Computed values

crystal, symmetry, system, method, remark, magnetic moment [μB/atom]
Eu₅O₁₀Se₂I₃, C2/m, -, DFT (r2SCAN), -, 1.5
NiMnSrP₂, I4̄m2, -, DFT (r2SCAN), -, 0.6
Ga7C, P1, -, DFT (r2SCAN), -, 0.0
AlMn₂Si, I4/mmm, -, DFT (r2SCAN), -, 0.0
Mg₂AgF₆, C2/m, -, DFT (r2SCAN), -, 0.0
monoclinic ZrO₂, P2₁/c, -, DFT (r2SCAN), -, 0.0
Ni₂VTe₆, C2/m, P = 1.5 GPa, HSE12s, -, 0.2
Cr, Im3̄m, -, PBE0, in its own antiferromagnetic order, 0.0
Ca2La12PtTe13, R-3, -, r2SCAN+rVV10, -, 0.0
RuTi₂O₆, Pbcn, -, DFT (r2SCAN), -, 0.0
Mo₂Ti₃Si₃, Amm2, -, DFT (r2SCAN), -, 0.0
Mo₂Zn₃N₄, R3̄m, -, DFT (r2SCAN), -, 0.0
GaAsO4, C2221, -, DFT (r2SCAN), -, 0.0
RuRbO₃, P2₁/c, -, DFT (r2SCAN), not the ground state; doubtful, 0.2
FeNaGe₂O₆ pyroxene, -, -, r2SCAN+U, -, 0.0
Fe₂Sr₂NaN₃, C2/c, -, DFT-PBEsol, -, 0.0
Ir₂Co₅WB₂, C2/m, -, DFT (r2SCAN), the magnetic order is undecided, 0.7
ZnTi₂O, Cmcm, -, DFT (r2SCAN), -, 0.0
Ti₂Fe₄BaO₁₁, C2/c, -, r2SCAN+U, -, 0.0
WNbZrN₅, P1̄, -, DFT (r2SCAN), -, 0.0
LiFeO2, Pna21, -, r2SCAN+U, -, 0.0
NiYSrO₄, I4mm, -, r2SCAN+U, -, 0.1
NiCN2, P-6m2, at 8 GPa, DFT (r2SCAN), -, 0.0
AlSr, Pmmn, -, DFT (r2SCAN), -, 0.1